With r2SCAN+rVV10 with HSE06 band edges, we obtain for the fcc Cu(100)/cubic Cu3NbSe4(100) interface (remark: this method failed a lab check: a barrier's change between two metals on one substrate) a φ_Bn of 0.531 eV and a φ_Bp of 1.62 eV.
With r2SCAN+rVV10 shifted to the HSE06 gap, we obtain for PrSCl (space group P21/c) a refractive index at 589 nm nearly normal to the bc plane of 2.12, a RI at 589 nm (3° from the c axis) of 2.28 and a refractive index n along [010] at λ = 589 nm of 2.29.
With DFT-r2SCAN, we obtain for CsRbAgF4 (space group Cmcm) an Ag-4d N(E_F) per eV per Ag atom of 0.37 and a F-2p N(E_F) per eV per F atom of 0.063.
Calculations on cubic MgPd(110) grown on monoclinic As2Se3(010) with r2SCAN+rVV10 (remark: this method failed a lab check: work of separation) yield a separation work of 1.01 J/m².
Calculations on AlAu3Mg2La3 (space group Amm2) with DFT-r2SCAN yield a CIELAB lightness of 82, a CIELAB a* of -1, a CIELAB b* of 6 and a CIELAB chroma C* of 6.
With DFT-r2SCAN, we obtain for a dilute Ta-for-Co substitution in Co23B6 (space group Fm-3m) a solution energy referenced to the solute chemical potential at saturation of -0.43 eV, a volume change ΔV of 3.6 Å³ per solute atom and a solute magnetic moment of -0.2 μ_B.
With r2SCAN+rVV10 shifted to the HSE06 gap, we obtain for PaLaCa2S6 (space group R3) a photon energy hν at the 1 per micron onset of direct absorption of 3.43 eV, a computed blueshift of the absorption onset from the bandgap of 0.07 eV, a photon energy hν at the 10 per micron onset of direct absorption of 3.64 eV, an absorption coefficient at 589 nm from direct transitions of 0.00 per μm and a theoretical maximum power conversion efficiency of a 0.5 μm thick solar cell from direct absorption of 1.5 %.
Calculations on CuIn2PSe2 (space group I-4m2) (at 4 GPa) with revTPSS yield a mean atomic volume of 23.6 Å³/atom.
Calculations on Ti2Ni2RhPtAl2 (space group P-4m2) with DFT-r2SCAN yield a plasma energy of 2.47 eV, a v_F,rms of 3.13 ×10⁵ m/s, an electrical resistivity times electron MFP of 27.7 ×10⁻¹⁶ Ω m², a lowest Drude plasma frequency of 0.82 eV, a plasma frequency along the direction where it is highest of 4.12 eV and a ρ × λ (best axis) of 10.7 ×10⁻¹⁶ Ω m².
Calculations on AuSb2Te (space group R-3m) with r2SCAN+rVV10 yield a mean atomic volume of 26.2 Å³/atom.
With r2SCAN with HSE06 band edges, we obtain for the Sc self-interstitial in NbScO4 (space group Pnc2) (remark: further charges may be stable) a number of unpaired electrons (q = +3) of 0.00, a number of unpaired electrons (q = +2) of 1 and a number of unpaired electrons (q = 0) of 1.
Calculations on hexagonal Ti(0001) grown on C40 NbGe2(0001) with r2SCAN+rVV10 yield a separation work of 4.90 J/m², a shortest film–substrate distance of 2.67 angstrom and a work function difference (Ti minus NbGe2) of 0.49 eV.
With r2SCAN+U, we obtain for Fe21Ga7O40 (space group C2) a formation energy per atom of -1.78 eV per atom.
Calculations on a neutral F vacancy in GaSnNaF6 (space group P312) (27-atom host supercell, chemical potentials taken from the elemental phases) with SevenNet-0 (machine-learned potential) yield a formation energy of 3.88 eV.
With DFT-r2SCAN, we obtain for Ir3RhCa2P4 (space group P-4m2) a Ca-3d N(E_F) per eV per Ca atom of 0.22, a Rh-4d N(E_F) per eV per Rh atom of 0.52, an Ir-5d N(E_F) per eV per Ir atom of 0.33 and a P-3p N(E_F) per eV per P atom of 0.25.
Calculations on Hg2AcF8 (space group I422) with DFT-r2SCAN yield a D(E_F) with spin-orbit interaction of 0.78 per eV per atom.